Reported measurements

formula, source, Sommerfeld coefficient [mJ/(mol K²)]
"YbRhSb (Pnma, TiNiSi type, in the magnetically ordered state)", experimental, 369
URu2Si2 (below the 17.5 K transition), experimental, 50
"Sm0.67Y0.33S (gold phase, anomalous low-temperature contribution present)", experimental, 50
Ca (fcc), experimental, 2.7
Be, experimental, 0.19
CoS2, experimental, 22
"CsOs2O6 (β-pyrochlore, approximate)", experimental, 40
"Fe (Im-3m, bcc)", experimental, 5
"YbBiPt (F-43m, half-Heusler, approximate, heavy-fermion value below about 4 K)", experimental, 8100
YbCu2Si2, experimental, 135
"USn3 (Pm-3m, Cu3Au type)", experimental, 164
Al, experimental, 1.4
Ti0.79Mo0.21 (β), experimental, 7.2
"UPdIn (P-62m, ZrNiAl type, C/T at 1.5 K, in the magnetically ordered phase, 1.5 K)", experimental, 280
U, experimental, 11
Al, experimental, 1.2
"CeOs2 (P63/mmc, polycrystal, C14 (hexagonal Laves, MgZn2 type), fit between 6 and 14 K, low-temperature upturn disregarded)", experimental, 22
Na (bcc possibly partly transformed to hcp), experimental, 1.4
Ga, experimental, 0.6
"Pu (δ, extrapolated to pure Pu from Al-stabilized delta alloys)", experimental, 53
"NiZr2 (I4/mcm, CuAl2 type)", experimental, 15
LaNiAl, experimental, 1.9
Ti3SiC2 (MAX phase), experimental, 6.4
NbC0.98, experimental, 2.8